Q: What does r²SCAN give for KAl(CO3)2 in R-3m (no spin)?
A: The mass per unit volume is 2.77 g/cm³ and the crystal binding energy relative to isolated atoms is 5.73 eV atom⁻¹.

Q: What does PBEsol+DMFT at 1200 K give for FeZnK<sub>2</sub>O<sub>4</sub> in I-4 (double counting: following, kelvin: 1200)?
A: The minimum of the magnetic-ion character at the VBM and at the CBM (DMFT, 0 if gapless or if the gap is set by a wide band) is 42 %.